Task: estimate the DFT (r2SCAN) result for lutetium manganese germanide (LuMn6Ge6) in P6/mmm.
Answer: logarithmic derivative of the magnetic moment with respect to volume 0.99 and B 136 GPa

Task: estimate the DFT (r2SCAN) result for cobalt palladium copper nitride (CoPdCu2N) in P4/mmm (-3% biaxial strain in the (001) plane).
Answer: lowest optical-branch frequency at the BZ center (negative for an imaginary mode) 144.4 cm⁻¹

Task: estimate the DFT (r2SCAN) result for cesium potassium magnesium fluoride (Cs3K3MgF8) in R-3m.
Answer: energy above hull (E_hull) 64 meV per atom, atomization energy per atom 3.94 eV per atom and ρ 3.47 g cm⁻³

Task: estimate the DFT (r2SCAN) result for Ru_Co[0] in magnesium ruthenium cobalt silicide (MgRuCoSi) in F-43m (32-atom cell, from the pure elements).
Answer: defect formation enthalpy ΔH_f -0.07 eV